r2SCAN meta-GGA run on Y6Ga2S in P21/c finished: logarithmic volume derivative of the magnetic moment = 0.27, modulus of hydrostatic compression = 58.5 GPa
r2SCAN meta-GGA run on LaFe2AsN in #63 finished: logarithmic volume derivative of the magnetic moment = 0.75, modulus of hydrostatic compression = 122 GPa
r2SCAN meta-GGA run on Ca2CuN2 in #139 finished: logarithmic volume derivative of the magnetic moment = 1.01, modulus of hydrostatic compression = 89.1 GPa
r2SCAN meta-GGA run on Ta4FeAl in #124 finished: logarithmic volume derivative of the magnetic moment = 2.26, modulus of hydrostatic compression = 193 GPa
r2SCAN meta-GGA run on YSc4 in #139 finished: logarithmic volume derivative of the magnetic moment = 0.39, modulus of hydrostatic compression = 49.8 GPa
r2SCAN meta-GGA run on NiPt2 in Immm finished: logarithmic volume derivative of the magnetic moment = 0.97, modulus of hydrostatic compression = 241 GPa
r2SCAN meta-GGA run on Ti2CoIr9 in P4/mmm finished: logarithmic volume derivative of the magnetic moment = 0.91, modulus of hydrostatic compression = 319 GPa
r2SCAN meta-GGA run on Hf3Co8Cu in R3m finished: logarithmic volume derivative of the magnetic moment = 1.33, modulus of hydrostatic compression = 177 GPa
r2SCAN meta-GGA run on ZrCr3 in #166 finished: logarithmic volume derivative of the magnetic moment = 1.63, modulus of hydrostatic compression = 84.5 GPa
r2SCAN meta-GGA run on Ti3Zn3N in #227 finished: logarithmic volume derivative of the magnetic moment = 4.30, modulus of hydrostatic compression = 151 GPa
r2SCAN meta-GGA run on FeRuRh6 in P4/mmm finished: logarithmic volume derivative of the magnetic moment = 0.75, modulus of hydrostatic compression = 267 GPa
r2SCAN meta-GGA run on Co2ZrAl in #225 finished: logarithmic volume derivative of the magnetic moment = 1.74, modulus of hydrostatic compression = 150 GPa
r2SCAN meta-GGA run on Ni9InGa2 in #123 finished: logarithmic volume derivative of the magnetic moment = 1.14, modulus of hydrostatic compression = 191 GPa
r2SCAN meta-GGA run on MnAl2Si in #194 finished: logarithmic volume derivative of the magnetic moment = 9.56, modulus of hydrostatic compression = 129 GPa
r2SCAN meta-GGA run on LaCr2P2 in #139 finished: logarithmic volume derivative of the magnetic moment = 1.02, modulus of hydrostatic compression = 84.2 GPa
r2SCAN meta-GGA run on L21 Co2TiGe finished: logarithmic volume derivative of the magnetic moment = 1.39, modulus of hydrostatic compression = 198 GPa
r2SCAN meta-GGA run on La2Ga2Si in #63 finished: logarithmic volume derivative of the magnetic moment = -0.41, modulus of hydrostatic compression = 70.7 GPa
r2SCAN meta-GGA run on Sc4TaCo5 in #123 finished: logarithmic volume derivative of the magnetic moment = 1.72, modulus of hydrostatic compression = 117 GPa
r2SCAN meta-GGA run on Ti8CoAg3 in #123 finished: logarithmic volume derivative of the magnetic moment = 2.14, modulus of hydrostatic compression = 125 GPa
r2SCAN meta-GGA run on Sc2Zr4In3 in #12 finished: logarithmic volume derivative of the magnetic moment = 2.25, modulus of hydrostatic compression = 84.3 GPa
r2SCAN meta-GGA run on Y2Fe5Al5 in #47 finished: logarithmic volume derivative of the magnetic moment = 0.85, modulus of hydrostatic compression = 101 GPa
r2SCAN meta-GGA run on CoRh2Ir in I4/mmm finished: logarithmic volume derivative of the magnetic moment = 1.01, modulus of hydrostatic compression = 270 GPa
r2SCAN meta-GGA run on Mn2Pt3Cu in #47 finished: logarithmic volume derivative of the magnetic moment = 0.46, modulus of hydrostatic compression = 189 GPa
r2SCAN meta-GGA run on Nb4Mn3Fe in #47 finished: logarithmic volume derivative of the magnetic moment = 2.16, modulus of hydrostatic compression = 219 GPa
r2SCAN meta-GGA run on GdAu in #63 finished: logarithmic volume derivative of the magnetic moment = 0.04, modulus of hydrostatic compression = 83.8 GPa
r2SCAN meta-GGA run on Co2AuZn3 in #65 finished: logarithmic volume derivative of the magnetic moment = 0.73, modulus of hydrostatic compression = 143 GPa
r2SCAN meta-GGA run on Ca2MgGaN in #123 finished: logarithmic volume derivative of the magnetic moment = 0.26, modulus of hydrostatic compression = 60.0 GPa
r2SCAN meta-GGA run on Ti6FeIr in #139 finished: logarithmic volume derivative of the magnetic moment = 5.87, modulus of hydrostatic compression = 130 GPa